DFT results

[r2SCAN meta-GGA] Rh2Cu in I4/mmm, no. 139: DOS within ~0.2 eV of E_F = 1.360 states/eV per atom, mean magnitude of the group velocity on the Fermi surface = 3.314 10⁵ m/s, direction-averaged Drude plasma frequency = 6.236 eV, intraband plasma frequency ω_p (E ∥ ab) = 6.208 eV, bare c-axis plasma frequency ω_p,c = 6.292 eV, ρ_0λ averaged over transport directions = 5.328 10⁻¹⁶ Ω m²
[OFR2] AuLiTe2 in P3m1, no. 156: DOS within ~0.2 eV of E_F = 0.579 states/eV per atom, mean magnitude of the group velocity on the Fermi surface = 5.245 10⁵ m/s
[mBEEF] Hf2PdN in P63/mmc: DOS within ~0.2 eV of E_F = 0.615 states/eV per atom
[SCAN+rVV10] MgLu3O in Pm-3m: DOS within ~0.2 eV of E_F = 0.478 states/eV per atom
[r2SCAN meta-GGA] InB2 in P6/mmm, no. 191: DOS within ~0.2 eV of E_F = 0.261 states/eV per atom, mean magnitude of the group velocity on the Fermi surface = 13.32 10⁵ m/s
[DFT (PBEsol)] RhRu2 in I4/mmm, no. 139: DOS within ~0.2 eV of E_F = 0.963 states/eV per atom, mean magnitude of the group velocity on the Fermi surface = 5.381 10⁵ m/s, direction-averaged Drude plasma frequency = 8.630 eV, intraband plasma frequency ω_p (E ∥ ab) = 9.178 eV, bare c-axis plasma frequency ω_p,c = 7.414 eV, ρ_0λ averaged over transport directions = 4.690 10⁻¹⁶ Ω m²
[OFR2] AgCuSc2 in P4/mmm, no. 123 (remark: doubtful): DOS within ~0.2 eV of E_F = 0.718 states/eV per atom, mean magnitude of the group velocity on the Fermi surface = 3.937 10⁵ m/s
[HSE06 hybrid DFT] Ga2CoIr2FeZr2 in P-4m2, no. 115: DOS within ~0.2 eV of E_F = 0.125 states/eV per atom, spin polarisation near the Fermi level = 96.96 %, G_VRH = 95.96 GPa, E_VRH = 247.3 GPa, C11 = 336.0 GPa, C12 = 102.5 GPa
[r2SCAN-L] (100) MnCr2V surface in I4/mmm, no. 139, 8.0 Å thin film: DOS within ~0.2 eV of E_F = 1.058 states/eV per atom
[DFT (PBEsol)] (010) AgRuO4 surface in P-1, no. 2, 9.6 Å thin film: DOS within ~0.2 eV of E_F = 0.388 states/eV per atom
[HSE06 hybrid DFT] InTe in Fm-3m, no. 225 (remark: doubtful: the k-mesh, or the interpolation on it, may be too coarse): DOS within ~0.2 eV of E_F = 0.459 states/eV per atom, mean magnitude of the group velocity on the Fermi surface = 9.845 10⁵ m/s
[r2SCAN-L] MgPd2In in Fm-3m, on the lattice of TiPd2In: DOS within ~0.2 eV of E_F = 0.377 states/eV per atom, mean magnitude of the group velocity on the Fermi surface = 9.659 10⁵ m/s